Sn3(BO3)2 [R-3c, #167] was studied in r2SCAN+rVV10, where its volume of the conventional unit cell (hexagonal axes, 66 atoms) equals 951.7 Å³.

Within r²SCAN, Zr2Pd2Au [Cmcm] is found to have a unit-cell volume of 366.4 Å³, a number of atoms in the cell of 20 and a volume per atom of 18.32 Å³.

carborundum (SiC) [P3m1, #156] was studied in PBE+rVV10L, where its unit cell volume equals 104.6 Å³ and its number of atoms in the cell equals 10.

Within GGA-PBEsol, NaK3TiS4 [P-43m] is found to have a unit cell volume (Z = 1) of 390.0 Å³.

molybdenum(IV) oxide (MoO2) [R3m, #160] was studied in rVV10, where its unit-cell volume (hexagonal axes) equals 103.9 Å³ and its number of formula units Z equals 3.

MoCoSi [Pnma] was studied in HSE06, where its unit cell volume (12 atoms) equals 146.2 Å³.

Within SevenNet-0 (machine-learned potential), K3Bi2 [C2/c, #15] is found to have a volume of the unit cell (Z = 4) of 839.5 Å³.

Within r²SCAN, Li6Sn2SiF18 [P3] is found to have a cell volume of 290.8 Å³ and a number of formula units Z of 1.

cubic BAs [F-43m] was studied in PET-MAD-S 1.6 (machine-learned potential), where its unit cell volume (8 atoms) equals 109.5 Å³ and its volume per atom equals 13.69 Å³.

Within r²SCAN, La2Ag4ZnIn3 [Amm2, #38] is found to have a conventional cell volume (20 atoms) of 474.4 Å³.

ordered MoS0.25Se1.75 [Cm, #8] was studied in PBE+D3(BJ), where its conventional cell volume equals 466.4 Å³ and its number of atoms in the cell equals 24.

Within r²SCAN, elpasolite (dipotassium sodium aluminum hexafluoride) is found to have a cell volume (40 atoms) of 528.4 Å³.

Within r2SCAN+rVV10, strontium zincate (SrZnO2) [Cmcm, #63] is found to have a cell volume V (16 atoms) of 217.7 Å³.

AgTlRuF6 [F-43m, #216] was studied in GGA-PBEsol, where its conventional cell volume (Z = 4) equals 544.3 Å³.

alpha-caesium lead bromide was studied in LAK, where its volume of the conventional unit cell (Z = 1) equals 215.4 Å³.

Within GGA-PBEsol, Ti3Rh3Pt3CuPd2 [P-1, #2] is found to have a cell volume V of 168.8 Å³ and a number of atoms in the cell of 12.

Ruddlesden-Popper K3Zn2F7 was studied in GGA-PBEsol, where its unit cell volume equals 348.1 Å³ and its number of atoms in the cell equals 24.

In2AlSb3 [C2221, #20] was studied in GGA-PBEsol, where its cell volume V (Z = 4) equals 783.1 Å³.

Hf3WC4 [Pm-3m, #221] was studied in GGA-PBEsol, where its cell volume equals 92.64 Å³ and its number of formula units Z equals 1.

La2AsTe [Pmmn, #59] was studied in HSE06, where its volume of the conventional unit cell equals 252.8 Å³ and its number of atoms in the cell equals 8.

Pb2GeSiSe8 [C2/m] was studied in GGA-PBEsol, where its volume of the unit cell equals 598.7 Å³ and its number of formula units Z equals 2.

Within r²SCAN, zinc-blende AlAs [F-43m] is found to have a unit cell volume (8 atoms) of 182.9 Å³.

AgLu2AsSe2 [I-4m2, #119] was studied in PET-OMAD-S (machine-learned potential), where its volume of the conventional unit cell equals 349.6 Å³, its number of atoms in the cell equals 12 and its volume per atom equals 29.13 Å³.

Ge2Si [I4/mmm] was studied in GGA-PBE, where its cell volume equals 112.0 Å³ and its number of atoms in the cell equals 6.

Within GGA-PBE, Cu2InGaSe4 [Ama2, #40] is found to have a volume of the conventional unit cell of 774.1 Å³, a number of formula units Z of 4 and a volume per atom of 24.19 Å³.

Within r²SCAN, Mn2WSe4 [P1] is found to have a unit cell volume (14 atoms) of 307.2 Å³.

strontium indium oxide (SrIn2O4) [P21/m, #11] was studied in GGA-PBEsol, where its cell volume V equals 204.9 Å³ and its number of atoms in the cell equals 14.

Dy3SnSe2 [P-3m1, #164] was studied in r2SCAN+rVV10, where its unit cell volume equals 152.9 Å³, its number of atoms in the cell equals 6 and its volume per atom equals 25.49 Å³.

Within r²SCAN, Lu2Ir3Ga [R-3m, #166] is found to have a unit cell volume (hexagonal axes) of 310.4 Å³ and a number of atoms in the cell of 18.

zinc-blende germanium carbide was studied in GGA-PBEsol, where its cell volume (8 atoms) equals 95.05 Å³.

Within r2SCAN+U, Na3FeF6 [R-3] is found to have a unit cell volume (hexagonal axes, Z = 3) of 385.5 Å³ and a volume per atom of 12.85 Å³.

Within r²SCAN, V2Co3 [I4/mmm, #139] is found to have a unit cell volume of 114.4 Å³, a number of formula units Z of 2 and a volume per atom of 11.44 Å³.